We ran MACE-MPA-0 (machine-learned potential) on ScSb2 in P4/nmm and found that its elastic modulus C11 is 87.35 GPa, its elastic modulus C12 is 61.87 GPa, its elastic modulus C13 is 27.84 GPa, its elastic modulus C33 is 87.18 GPa, its elastic modulus C44 is -246.3 GPa and its maximum zone-centre phonon frequency ω_max of the modelled cell is 197.9 cm^-1.

We ran SevenNet-l3i5 (machine-learned potential) on Cs2SrS2O8 in R-3m and found that its elastic modulus C11 is 42.86 GPa, its elastic modulus C12 is 36.38 GPa, its elastic modulus C13 is 12.73 GPa, its elastic modulus C33 is 28.90 GPa and its elastic modulus C44 is 15.14 GPa.

When LiMgAu8Zn2Ga4 in #139 is calculated with MACE-MPA-0 (machine-learned potential), the elastic modulus C11 is 86.00 GPa, the elastic modulus C12 is 88.11 GPa, the elastic modulus C13 is 84.24 GPa, the elastic modulus C33 is 94.02 GPa and the elastic modulus C44 is 17.61 GPa.

When NbCu4 in #166 is calculated with PET-OMat-S (machine-learned potential), the elastic modulus C11 is 166.2 GPa, the elastic modulus C12 is 142.3 GPa, the elastic modulus C13 is 88.32 GPa, the elastic modulus C33 is 238.8 GPa and the elastic modulus C44 is 50.75 GPa.